First-principles data

formula  space group  theory  net magnetic moment μ [Bohr magnetons per atom]
ordered Sr0.875Ca0.125Nb2O4  Cm  r2SCANh  0.0